formula	symmetry	method	result
ZnGaAl intermetallic	Cmcm	DFT (r2SCAN)	volume of the conventional unit cell (Z = 4) 200.5 Å³; volume per atom 16.71 Å³
TlSr2BiS4	P21/m	r2SCAN+rVV10	unit cell volume 432.0 Å³; number of formula units Z 2
Mn2CoGa	R-3m	DFT (r2SCAN)	cell volume (hexagonal axes, Z = 12) 616.3 Å³
KCuHgI4 (potassium copper mercury iodide)	P222	DFT (PBE)	unit cell volume (7 atoms) 336.1 Å³; volume per atom 48.02 Å³
AuCu2PSe4	I-42m	vdW-DF-cx	unit cell volume (16 atoms) 350.4 Å³; volume per atom 21.90 Å³
Cd2HgTe3 (cadmium mercury telluride)	P3m1	DFT (PBEsol)	conventional cell volume (6 atoms) 206.2 Å³
In5Sb4Bi	I-4m2	PET-OMAD-S (machine-learned potential)	cell volume (Z = 2) 703.7 Å³; volume per atom 35.19 Å³
K3ScH6 (potassium scandium hydride)	C2/m	DFT (r2SCAN)	unit cell volume 360.4 Å³; number of atoms in the cell 20